[r2SCAN] monoclinic Ga9Mg2Pd3 (C2/c, No. 15): principal EFG component V_zz at the Mg site = 1.27 ×10²¹ V/m², Mg-site field-gradient asymmetry parameter = 0.92, unsigned quadrupole coupling constant (QCC) of Mg = 6.12 MHz, highest nuclear quadrupole resonance frequency of magnesium = 1.64 MHz
[r2SCAN+rVV10] tetragonal Rb2SSb2Sc2 (I4/mmm, No. 139): principal EFG component V_zz at the Rb site = -1.86 ×10²¹ V/m², Rb-site field-gradient asymmetry parameter = 0.00, unsigned quadrupole coupling constant (QCC) of Rb = 6.02 MHz, highest nuclear quadrupole resonance frequency of rubidium = 3.01 MHz, principal EFG component V_zz at the Sc site = -3.70 ×10²¹ V/m², Sc-site field-gradient asymmetry parameter = 0.89
[r2SCAN] tetragonal InMgPt6 (P4/mmm, No. 123): principal EFG component V_zz at the Mg site = -0.09 ×10²¹ V/m², Mg-site field-gradient asymmetry parameter = 0.00, unsigned quadrupole coupling constant (QCC) of Mg = 0.444 MHz, highest nuclear quadrupole resonance frequency of magnesium = 0.133 MHz, principal EFG component V_zz at the In site = 1.10 ×10²¹ V/m², In-site field-gradient asymmetry parameter = 0.00
[r2SCAN] Mg4Pd2PtAg (R-3m): principal EFG component V_zz at the Pd site = -0.09 ×10²¹ V/m², Pd-site field-gradient asymmetry parameter = 0.00, unsigned quadrupole coupling constant (QCC) of Pd = 1.47 MHz, highest nuclear quadrupole resonance frequency of palladium = 0.440 MHz, principal EFG component V_zz at the Ag site = 0.64 ×10²¹ V/m², Ag-site field-gradient asymmetry parameter = 0.00
[r2SCAN] tetragonal F6HgInLi (P4_2nm, No. 102): principal EFG component V_zz at the Li site = -0.034 ×10²¹ V/m², unsigned quadrupole coupling constant (QCC) of Li = 0.033 MHz, highest nuclear quadrupole resonance frequency of lithium = 0.017 MHz, principal EFG component V_zz at the In site = 4.78 ×10²¹ V/m², In-site field-gradient asymmetry parameter = 0.57
[r2SCAN] hexagonal AlBiC2Zr4 (P-6m2, No. 187): principal EFG component V_zz at the Bi site = -55.6 ×10²¹ V/m², Bi-site field-gradient asymmetry parameter = 0.00, unsigned quadrupole coupling constant (QCC) of Bi = 568 MHz, highest nuclear quadrupole resonance frequency of bismuth = 94.6 MHz
[r2SCAN+rVV10] triclinic C28H12F4I2N2 (P-1, No. 2): principal EFG component V_zz at the N site = -8.85 ×10²¹ V/m², N-site field-gradient asymmetry parameter = 0.28, unsigned quadrupole coupling constant (QCC) of N = 4.37 MHz, highest nuclear quadrupole resonance frequency of nitrogen = 3.58 MHz, principal EFG component V_zz at the I site = 132 ×10²¹ V/m², I-site field-gradient asymmetry parameter = 0.05
[r2SCAN] CaFeRhC2 (I-4m2): principal EFG component V_zz at the Rh site = 7.46 ×10²¹ V/m², Rh-site field-gradient asymmetry parameter = 0.47, principal EFG component V_zz at the C site = -1.32 ×10²¹ V/m², C-site field-gradient asymmetry parameter = 0.22
[r2SCAN] monoclinic CoNiSc4 (C2/c, No. 15): principal EFG component V_zz at the Co site = -2.69 ×10²¹ V/m², Co-site field-gradient asymmetry parameter = 0.48, unsigned quadrupole coupling constant (QCC) of Co = 27.4 MHz, highest nuclear quadrupole resonance frequency of cobalt = 5.72 MHz, principal EFG component V_zz at the Ni site = 3.05 ×10²¹ V/m², Ni-site field-gradient asymmetry parameter = 0.84
[r2SCAN+U] cubic Ba2NiO6Re (Fm-3m, No. 225): principal EFG component V_zz at the Ba site = 0.00 ×10²¹ V/m², principal EFG component V_zz at the Ni site = 0.00 ×10²¹ V/m², principal EFG component V_zz at the Re site = 0.00 ×10²¹ V/m², principal EFG component V_zz at the O site = 5.10 ×10²¹ V/m², O-site field-gradient asymmetry parameter = 0.00, unsigned quadrupole coupling constant (QCC) of O = 3.16 MHz
[r2SCAN] pseudolyonsite (copper(II) orthovanadate): principal EFG component V_zz at the V site = -1.65 ×10²¹ V/m², V-site field-gradient asymmetry parameter = 0.76, unsigned quadrupole coupling constant (QCC) of V = 2.08 MHz, highest nuclear quadrupole resonance frequency of vanadium = 0.419 MHz
[r2SCAN+U] tetragonal BaNpO4Rb (I4mm, No. 107): principal EFG component V_zz at the Rb site = -2.70 ×10²¹ V/m², Rb-site field-gradient asymmetry parameter = 0.03, unsigned quadrupole coupling constant (QCC) of Rb = 8.71 MHz, highest nuclear quadrupole resonance frequency of rubidium = 4.35 MHz, principal EFG component V_zz at the Ba site = -7.81 ×10²¹ V/m², Ba-site field-gradient asymmetry parameter = 0.02